Computed values

We ran HSE06+SOC on hole transport in ordered SrSe0.2S0.8 (C2/m) and found that its Seebeck coefficient at 900 K (doping 1e+18 per cm³) is 687 μV/K, its Seebeck coefficient at 900 K (doping 1e+19 per cm³) is 489 μV/K, its Seebeck coefficient at 900 K (doping 1e+20 per cm³) is 296 μV/K and its Seebeck coefficient at 900 K (doping 1e+21 per cm³) is 131 μV/K.
We ran HSE06+SOC on holes in AgTaF6 (R-3) (remark: The holes are so heavy that they may hop rather than move in bands, which the calculation assumes) and found that its Seebeck coefficient at 900 K (doping 1e+18 per cm³) is 888 μV/K, its Seebeck coefficient at 900 K (doping 1e+19 per cm³) is 689 μV/K, its Seebeck coefficient at 900 K (doping 1e+20 per cm³) is 490 μV/K and its Seebeck coefficient at 900 K (doping 1e+21 per cm³) is 290 μV/K.
We ran r2SCAN+SOC on hole transport in Au7P10I (P-31m) (remark: The undoped crystal's own electrons and holes change the coefficient by 10 μV/K or more up to 10¹⁸ per cm³ at 600 K and up to 10¹⁹ at 900 K, and the second set's often at heavier doping and lower temperature too. Those values, of which some even have their sign reversed, hang on the gap, and on giving electrons and holes the same relaxation time. r2SCAN usually makes a gap too narrow. HSE06 gives these bands a gap of 0.83 eV) and found that its Seebeck coefficient at 900 K (doping 1e+18 per cm³) is -125 μV/K, its Seebeck coefficient at 900 K (doping 1e+19 per cm³) is 221 μV/K, its Seebeck coefficient at 900 K (doping 1e+20 per cm³) is 308 μV/K and its Seebeck coefficient at 900 K (doping 1e+21 per cm³) is 116 μV/K.
When free carriers (electrons) in ordered Zr0.75Ti0.25O2 (I-42m) is calculated with r2SCAN+SOC, the Seebeck coefficient at 900 K (doping 1e+18 per cm³) is -816 μV/K, the Seebeck coefficient at 900 K (doping 1e+19 per cm³) is -618 μV/K, the Seebeck coefficient at 900 K (doping 1e+20 per cm³) is -419 μV/K and the Seebeck coefficient at 900 K (doping 1e+21 per cm³) is -224 μV/K.